{"compound": "cubic iron(III) fluoride", "space_group": "Pm-3m", "method": "r2SCAN+U", "average Bader charge of Fe [e]": 2.19, "average Bader charge of F [e]": -0.73}